Computed values

Zn<sub>3</sub>K<sub>2</sub>SiAs<sub>4</sub> (space group C222) | r2SCAN+rVV10 | unit-cell volume 455.2 Å³ | number of atoms in the cell 20